Formula, Space group, Theory, Result
K2YBiSe3S, "Pm, No. 6", HSE06 hybrid DFT, unit-cell volume 232.3 Å³; number of formula units Z 1; volume per atom 29.04 Å³
PtNiAl2, "Pmn2_1, No. 31", MACE-MPA-0 (machine-learned potential), unit-cell volume 112.5 Å³; number of atoms in the cell 8; volume per atom 14.06 Å³
Ba2BiTaO6, P4/mmm, SevenNet-0 (machine-learned potential), unit-cell volume 163.0 Å³; number of atoms in the cell 10
Pd3Te4, R-3m, r2SCAN+rVV10, "unit-cell volume (hexagonal axes, Z = 3) 488.5 Å³"